Simulation summary

Formula & Symmetry & System & Functional & Calculated occupied-unoccupied gap [eV] \\
\hline
Sc$_{4}$GaAl$_{3}$N$_{8}$ & Cm, no. 8 & nitrogen-site silicon (Si$_{\mathrm{N}}$) (site 6 of 8), 1 in 24 & r2SCAN & 0.380 \\